Q: What does PBE+D3(BJ) give for a sheet of InTe (R3m) (2 layers)?
A: The cleavage energy is 0.32 J/m2.

Task: estimate the PBE+D3(BJ) result for a two-dimensional crystal of NbSSe (P3m1, #156) (1L nanosheet).
Answer: cleavage energy 0.64 J/m2